Ti4N3S [P63/mmc] by r²SCAN => distance to the convex hull 51 meV per atom, energy of cohesion 6.33 eV per atom, Fermi-level density of states 0.39 per eV per atom, Sommerfeld constant without mass enhancement 7.28 mJ/(mol K²), density ρ 5.15 g/cc